First-principles data

r2SCAN shifted to the HSE06 gap run on Ag1 S2 Sc1 (space group P-3m1) finished: computed absorption onset energy minus bandgap = 0.41 eV, photon energy at which the direct absorption coefficient reaches 10 μm⁻¹ = 2.50 eV, absorption coefficient at 589 nm from direct transitions = 0.00 per μm, ideal solar cell efficiency for a 0.5 μm thick absorber with direct absorption only = 12.2 %
r²SCAN run on Ba1 In5 Ir1 (space group P4/mmm) finished: imaginary part of the interband dielectric function at 0.5 eV = 33, imaginary part of the interband dielectric function at 0.75 eV = 35, imaginary part of the interband dielectric function at 1 eV = 36, imaginary part of the interband dielectric function at 1.25 eV = 37, imaginary part of the interband dielectric function at 1.5 eV = 31, imaginary part of the interband dielectric function at 2 eV = 19
WC run on BaInSnH (space group P3m1) (remark: doubtful: it includes the strain energy of another functional's geometry) finished: enthalpy of formation = -0.57 eV atom⁻¹
r2SCAN+rVV10 run on Al2 Ge2 Se1 Te1 (space group R3m), (0001) surface plane finished: surface formation energy = 0.12 J/m²